First-principles data

## ordered PbZr0.5Ti0.5O3 (R3m), interstitial W atom
DD-RSH-CAM results
remark: further charges may be stable
transition level above valence band (+6/+5): 2.24 eV
transition level below conduction band (+6/+5): 2.12 eV
transition level above valence band (+5/+2): 2.51 eV
transition level below conduction band (+5/+2): 1.84 eV

## Ti2SnO6 (P-31m), Al at the Ti position
HSE results
remark: further charges may be stable
transition level above valence band (0/-1): 0.72 eV
transition level below conduction band (0/-1): 2.75 eV

## C4H4BrN2NaO3 (C2/c), N monovacancy, site 8f at 0.25 0.49 0.99
r²SCAN+rVV10 with HSE06 band edges results
transition level above valence band (+1/0): 1.49 eV
transition level below conduction band (+1/0): 2.98 eV
transition level above valence band (0/-1): 3.36 eV
transition level below conduction band (0/-1): 1.11 eV

## wurtzite AlN (P63mc), Ca on Al's site next to Li on Al's site
r²SCAN results
remark: the host may rearrange around Ca_Al–Li_Al(+1)
transition level above valence band (+1/0): 0.17 eV

## diamond cubic Si (Fd-3m), Al on Si's site next to interstitial C
r²SCAN results
remark: Al_Si–C_i(+1) can rearrange into a lower defect; Al_Si–C_i can rearrange into a lower defect
transition level above valence band (+1/0): 0.01 eV

## alpha-quartz SiO2 (P3221), Ge on Si's site next to Sn on Si's site
HSE results
remark: the host may rearrange around Ge_Si–Sn_Si(-2); a lower state of Ge_Si–Sn_Si(-2) may be missing
transition level above valence band (-1/-2): 6.46 eV
transition level below conduction band (-1/-2): 1.33 eV

## α-quartz GeO2 (P3121), N–H defect pair (N_O–H_i)
PBE0 results
transition level above valence band (+2/+1): 0.46 eV
transition level above valence band (+1/0): 1.77 eV

## In2Ti2O7 (C2/m), F on O's site, site 2c at 0 0 0.5
r²SCAN with HSE06 band edges results
remark: further charges may be stable
transition level above valence band (+1/0): 3.89 eV
transition level below conduction band (+1/0): 0.98 eV